Sr2Os2O7 (space group Fd-3m)
functional: r²SCAN
ΔH_f: -1.93 eV/atom

Pb3Bi2Te2Se4 (space group R-3m)
functional: r2SCAN+rVV10
ΔH_f: -0.52 eV/atom

Ca2TiO4 (space group Fd-3m)
functional: r2SCANh
ΔH_f: -3.31 eV/atom

Rb2AgRhI6 (space group P-3m1)
functional: r2SCAN+rVV10
ΔH_f: -0.84 eV/atom

Li2Mn2Hg13O3 (space group Pm)
functional: r²SCAN
ΔH_f: -0.65 eV/atom

Ge3SbTe2 (space group R3m)
functional: r2SCAN+D4
ΔH_f: 0.01 eV/atom

Tb2Ni2Cd (space group Cmmm)
functional: r²SCAN
ΔH_f: -0.45 eV/atom

BaCdSn (space group P63/mmc)
functional: r²SCAN
ΔH_f: -0.67 eV/atom

Pb(OH)3 (space group R3)
functional: r²SCAN
ΔH_f: -1.03 eV/atom

NaLa (space group P-3m1)
functional: BEEF-vdW
ΔH_f: 0.04 eV/atom

VMo3O6 (space group R3)
functional: r2SCAN+U
ΔH_f: -2.06 eV/atom

LiPt2Zn (space group P-6m2)
functional: r²SCAN
ΔH_f: -0.50 eV/atom